Computed values

Within r²SCAN+rVV10, monoclinic C₁₄H₁₈O₈ [P2₁] is found to have an electron band mass of 23.00 mₑ. Within WC, Zn4S2SeTe [Amm2] is found to have an electron band mass of 0.12 mₑ. Within HSE06+D3, TiSHCl [R3m] (+1.6% biaxial strain in the (0001) plane) is found to have an electron band mass of 1.49 mₑ. Within r²SCAN+U, monoclinic CrSrF₆ [C2/m] is found to have an electron band mass of 14.00 mₑ. Within DFT (r2SCAN), C6H16O14 [P-1] (at 4 GPa) is found to have an electron band mass of 0.68 mₑ. C14H13N3O2S [P-1] was studied in r²SCAN+rVV10, where its electron band mass equals 19.00 mₑ. Within DFT (LDA), SnBr2I2 [C2/c] is found to have an electron band mass of 0.48 mₑ. Within DFT (r2SCAN), Sr4Nb2O9 [P1] is found to have an electron band mass of 2.50 mₑ.